| Compound | Space group | System | Method | Remark | Result | experiment |
|---|---|---|---|---|---|---|
| Ga₅O₁₂Sc₃ | Ia-3d | - | r²SCAN | - | average net Bader charge per Sc atom 2.16 e; average net Bader charge per Ga atom 1.95 e; average net Bader charge per O atom -1.35 e | - |
| AuMgSr₂ | R3m | - | r²SCAN | - | E_f -0.42 eV atom⁻¹ | - |
| MoN₂Ti | Pnma | - | r²SCAN | - | ρ 7.20 g/cm³; formation energy with respect to competing phases 143 meV/atom; atomisation energy per atom 6.07 eV atom⁻¹; density of states at the Fermi level 0.38 per eV per atom | - |
| cesium tetraperoxotantalate(V) | I-42m | at 300 K | r²SCAN | - | median heat-carrier MFP 5.6 nm; median group velocity of heat-carrying phonons 1.4 km/s; median lifetime of the phonons responsible for heat conduction 4.0 ps | - |
| Gd4SiS3 | R-3m | (01-18) surface | r²SCAN | - | work function φ 2.90 eV | - |
| CaO₈P₂Sr₂ | R-3m | - | r2SCAN shifted to the HSE06 gap | - | no(589 nm) 1.72; refractive index along the c axis at 589 nm 1.73 | - |
| BaCaMgO₈Si₂Sr | P3m1 | conduction electrons | HSE06+SOC | - | Seebeck coefficient at 300 K and a carrier concentration of 1e+18 cm⁻³ -384 uV/K; Seebeck coefficient at 300 K and a carrier concentration of 1e+19 cm⁻³ -194 uV/K; Seebeck coefficient at 300 K and a carrier concentration of 1e+20 cm⁻³ -60 uV/K | - |
| alpha-aluminium oxide | - | Mn substitutional on Al (MnAl) | HSE | - | full width at half maximum of the emission band at 300 K for electron capture at charge 0 0.94 eV | - |
| PSbSc₄Se₂ | P2/m | - | r²SCAN | - | electric field gradient Vzz at Sb 1.46 ×10²¹ V/m²; EFG asymmetry parameter η at the Sb site 0.77; Sb NQCC (absolute value) 19.1 MHz; frequency of the uppermost Sb NQR line 5.25 MHz; electric field gradient Vzz at P 0.29 ×10²¹ V/m²; EFG asymmetry parameter η at the P site 0.88 | - |
| FeLaO₆SrTc | P4/mmm | - | the RPA on the spins' coupling (on r2SCAN+U's orbitals) | - | RPA ferromagnetic stabilization energy -292 meV per magnetic atom | - |
| CdO₅Zn₄ | I-4m2 | - | r²SCAN | - | maximum polar-mode LO frequency ωLO 545 cm-1 | - |
| IrPdTi₆ | I4/mmm | - | r²SCAN | - | bandwidth of hyperbolic dispersion 0.00 eV; avg. Im ε_inter for λ from 800 to 2500 nm 47 | - |
| Pt₂SbY₅ | I4/mcm | - | r²SCAN | - | unscreened intraband plasma energy 1.95 eV; lowest bare plasma energy over all polarisations 1.87 eV; lowest plasmon frequency 12.60 eV; −ε′/ε″ (633 nm) 0.22; absorptance averaged over the solar spectrum in the opaque limit 47 %; visible light transmission (VLT) through a 10 nm film 42 % | - |
| Mg5SeTe4 | I-4m2 | on the lattice of Mg5STe4 | r2SCAN50 | - | calculated bandgap 5.48 eV | - |
| Ga₅IrTa₃ | P-62m | - | LDA | - | volume 15.2 Å³/atom | - |
| Se₃SiTl₂ | P-1 | - | r2SCAN+rVV10 | - | modulus of rigidity (G) 9.0 GPa; modulus of elasticity in tension 23.7 GPa; Poisson ratio 0.32; ρ 6.53 g/cm³; bulk modulus of elasticity 21.1 GPa; universal elastic anisotropy index 3.7 | density 6.49 g/cm³ (triclinic, X-ray density) |
| MgCoSiO4 | Pnma | double counting: following, bands: pbesol, kelvin: 600 | PBEsol+DMFT at 600 K | - | magnetic-ion character at the poorer band edge in DMFT, set to 0 if gapless or if a wide band determines the gap 0.00 % | - |
| Ca2Ag3Al | Fmmm | - | r²SCAN | - | visible light transmission (VLT) through a 10 nm film 37 %; bandwidth of hyperbolic dispersion 0.00 eV; avg. Im ε_inter for λ from 800 to 2500 nm 32 | - |
| CaGaPd₄Sn₂ | R-3m | - | r²SCAN | - | partial DOS of Ca 3d states at EF per eV and Ca atom 0.34; partial DOS of Pd 4d states at EF per eV and Pd atom 0.24; partial DOS of Ga 4s states at EF per eV and Ga atom 0.091; partial DOS of Ga 4p states at EF per eV and Ga atom 0.22; partial DOS of Sn 5s states at EF per eV and Sn atom 0.080; partial DOS of Sn 5p states at EF per eV and Sn atom 0.48 | - |
| CuScZn | Amm2 | - | r²SCAN | - | electronic DOS at the Fermi energy 0.61 per eV per atom | - |
| Ca₂O₅Ru | P2₁/c | - | HSE | - | calculated min. direct gap 1.38 eV; ρ 4.34 g/cm³ | - |
| AsSSi | P-1 | two-dimensional (2D) nanosheet, 4 layers | revTPSS | doubtful: the cell may not be fully relaxed | surface electron affinity (EA) 3.92 eV | - |
| Ag₆Cu₃Pd₃Sn₄ | Cm | - | SevenNet-0 (machine-learned potential) | - | E_f -0.14 eV atom⁻¹ | - |
| SbTe₅ | P2/m | - | HSE | - | electronic density of states near the Fermi level (within about 0.4 eV) 0.367 states/eV per atom | - |
| CaMg₃N₄Si | I4₁/a | P substitutional on Si (PSi), in the growth that favours it most | r2SCAN with HSE06 band edges | - | formation energy E_f of the defect with charge +1 for a Fermi level at the top of the valence band -2.10 eV; formation energy E_f of the defect with charge 0 for a Fermi level at the top of the valence band 1.40 eV; formation energy E_f of the defect with charge -1 for a Fermi level at the top of the valence band 5.19 eV | - |
| AlIn₄Sb₅ | I-4 | Cd substitutional on Al (CdAl), 1 in 4 | HSE | - | calculated HOMO-LUMO gap 0.000 eV | - |
| magnesium monosulfide | R3m | N substitutional on S (NS), site 3a at 0 0 0.08 | r2SCAN with HSE06 band edges | - | (3+/2+) defect level below the bottom of the conduction band 4.24 eV; (0/-) defect level above the top of the valence band 1.37 eV; (0/-) defect level below the bottom of the conduction band 3.16 eV | - |
| NiB(111)/AlGaN₂(010) [wurtzite (10-10)] interface, lattice match 3 | - | - | r2SCAN+rVV10 | - | shortest film–substrate distance 1.39 Å; interface dipole Δ 0.909 eV | - |
| MnRb₂Te₂ | Ibam | - | r²SCAN | - | average manganese spin moment with its induced spin polarisation included 4.88 μB | - |
| ScSe₂Tl | R-3m | conduction electrons | HSE06+SOC | - | Seebeck coefficient at 300 K and a carrier concentration of 1e+18 cm⁻³ -577 uV/K; Seebeck coefficient at 300 K and a carrier concentration of 1e+19 cm⁻³ -380 uV/K; Seebeck coefficient at 300 K and a carrier concentration of 1e+20 cm⁻³ -192 uV/K; Seebeck coefficient at 300 K and a carrier concentration of 1e+21 cm⁻³ -56 uV/K | - |
| K₂ZnCr₂O₈·2H₂O | C2/c | - | r²SCAN | - | electron mass parallel to the b-axis 2.8 m0; me* along [101] 8.9 m0 | - |
| Fd-3m LiGa(100) on Pnma BiCuS2(001) | - | - | r2SCAN+rVV10 | this method failed a lab check: work of separation | work of interfacial separation 1.43 J/m² | - |